Simulation summary

compound; method; grafting energy E_graft [eV per site]
+1% strained Si(111) with a mixed 2:1 NC/H termination; DFT-PBEsol; -0.210
Ge(111) terminated with 2/3 H and 1/3 Sb under +0.5% strain; VASP (PBE); -0.182